Computed values

RbTlCoI4 in No. 11 by r²SCAN+U+rVV10 => magnetic moment per formula unit 0.00 μB
Ga4Al5Sb9 in C2 by r²SCAN+rVV10 => total magnetic moment 0.00 μB per formula unit
γ-ferrous orthosilicate in No. 227 by DFT (PBE) (remark: other calculations of this phase find no net moment) => total magnetic moment 8.00 μB/formula unit
HgTe (mercuric telluride) in No. 62 by r²SCAN+rVV10 => net magnetic moment 0.00 μB/formula unit